DFT results

r2SCAN with independent particles and HSE06's gap, where absorption reaches 1 per μm gives potassium copper antimonide (K2CuSb) in Cmcm (gap: HSE06, wavelength: 589, thickness: 500) (remark: by direct transitions alone, 0.46 eV above the indirect gap) a photon energy at which the absorption coefficient reaches 1 μm⁻¹ of 2.21 eV.

r2SCAN with independent particles and HSE06's gap, where absorption reaches 1 per μm gives Ba4Zr2SnTeO12 in R3 (remark: by direct transitions alone, 0.20 eV above the indirect gap) a photon energy at which the absorption coefficient reaches 1 μm⁻¹ of 3.49 eV.

r2SCAN with independent particles and HSE06's gap, where absorption reaches 1 per μm predicts that Sn12PoS23 in R3 (gap: HSE06, wavelength: 589, thickness: 500) (remark: by direct transitions alone, 0.15 eV above the indirect gap) has a photon energy at which the absorption coefficient reaches 1 μm⁻¹ of 1.92 eV.

r2SCAN with independent particles and HSE06's gap, where absorption reaches 1 per μm predicts that Hg2Nb2O7 in Fd-3m (gap: HSE06, wavelength: 589, thickness: 500) (remark: by direct transitions alone, 0.62 eV above the indirect gap) has a photon energy at which the absorption coefficient reaches 1 μm⁻¹ of 2.70 eV.